Simulation summary

Calculations on Mn₃Fe₂RhAs₃ (Amm2) with DFT (r2SCAN) yield a magnetic moment of 14.48 μB per formula unit.

Calculations on SrNiSn₂ (Cmcm) with r2SCAN+rVV10 yield a total magnetic moment of 0.00 μB/formula unit.

Calculations on AgHTeO3 (P21) with r2SCANh yield a total spin moment per formula unit of 0.00 μB.

With DFT (r2SCAN), we obtain for LiCuPdO2 (Cmcm) a magnetic moment of 0.00 μB per formula unit.

Calculations on Ge₃Re₄Se₆ (Imm2) with r2SCAN+rVV10 yield a net moment per formula unit of 0.00 μB.

Calculations on K₂YPd₅As₂ (I4/mmm) with DFT (r2SCAN) yield a net magnetic moment per formula unit of 0.00 μB.

Calculations on MgSnAsP (I2₁2₁2₁) with DFT (r2SCAN) yield a net moment of 0.00 μB/formula unit.

Calculations on Ti₈O₁₃ (R-3) with r2SCAN+U yield a magnetic moment of 0.00 μB per formula unit.

Calculations on YW₂O₆ (C2/m) with r2SCAN+U yield a total magnetic moment of 0.00 μB/formula unit.

Calculations on MnZr2Se4 (C2/m) with DFT (r2SCAN) yield a total spin moment per formula unit of 0.00 μB.

With revM06, we obtain for TlUF₆ (R-3) (remark: another spin order may be lower) a magnetic moment per formula unit of 1.00 μB.

With r2SCAN+rVV10, we obtain for UIBrF (R3m) a magnetic moment of 3.0 μB/formula unit.

With DFT (r2SCAN), we obtain for full-Heusler VMn₂Al (remark: doubtful) a magnetic moment per formula unit of 2.01 μB.

Calculations on FeAs (Fm-3m) with MS2 (remark: not the ground state) yield a net magnetic moment of 2.45 μB/formula unit.

With DFT (r2SCAN), we obtain for Li₄FeSb₂ (P4₁22) a total magnetic moment per formula unit of 0.00 μB.

Calculations on TiCrB4 (Immm) with DFT (r2SCAN) yield a total magnetic moment of 1.84 μB per formula unit.